r²SCAN+D3(BJ) run on hexagonal AlRbSi (P63/mmc, no. 194) finished: unit cell volume (6 atoms) = 179.3 Å³
r²SCAN run on tetragonal N4OTi4 (I4/m, no. 87) finished: unit cell volume (18 atoms) = 180.7 Å³
PET-OMAD-S (machine-learned potential) run on cubic BaHgSiSr (F-43m, no. 216) finished: volume of the unit cell = 485.7 Å³, number of formula units Z = 4, volume per atom = 30.36 Å³
r²SCAN run on orthorhombic ordered Cs1.5Rb0.5CaH4 (Amm2, no. 38) finished: unit cell volume (28 atoms) = 641.7 Å³, volume per atom = 22.92 Å³
LDA run on trigonal Cu2N2Ti (P-3m1, no. 164) finished: conventional cell volume (Z = 1) = 48.11 Å³
r²SCAN run on tetragonal Mn4Nb5W (P4/mmm, no. 123) finished: cell volume = 148.0 Å³, number of atoms in the cell = 10, volume per atom = 14.80 Å³
r²SCAN run on orthorhombic AlIr6Li5 (Immm, no. 71) finished: unit-cell volume (Z = 2) = 290.9 Å³
r²SCAN run on Rb3NiO4 (I-42m) finished: unit cell volume (16 atoms) = 334.9 Å³, volume per atom = 20.93 Å³
PBEsol+D3 run on rhombohedral CaCdO6Sn2 (R3, no. 146) finished: cell volume (hexagonal axes, Z = 3) = 390.0 Å³
GGA-PBEsol run on CoPt (I41/amd) finished: unit cell volume = 103.7 Å³, number of formula units Z = 4
r²SCAN run on monoclinic CoCu5Ni6Pt2 (Cm, no. 8) (remark: doubtful) finished: unit cell volume = 328.4 Å³, number of formula units Z = 2, volume per atom = 11.73 Å³
r²SCAN run on hexagonal CNbScSn (P-6m2, no. 187) finished: unit cell volume = 132.9 Å³, number of atoms in the cell = 8, volume per atom = 16.61 Å³
r²SCAN run on orthorhombic ordered Hg0.75Mg0.25S0.5Se0.5 (Cmm2, no. 35) finished: cell volume = 430.8 Å³, number of atoms in the cell = 16
MACE-MPA-0 (machine-learned potential) run on monoclinic Ca2MgSe3Te3Y3 (Cm, no. 8) finished: unit cell volume = 648.2 Å³, number of atoms in the cell = 24
HSE run on monoclinic BaS4SnSr (P21/m, no. 11) finished: conventional cell volume (Z = 2) = 403.9 Å³, volume per atom = 28.85 Å³
r²SCAN+rVV10 run on orthorhombic ordered Mg0.75Zn0.25Te (Pmn21, no. 31) finished: conventional cell volume = 513.1 Å³, number of atoms in the cell = 16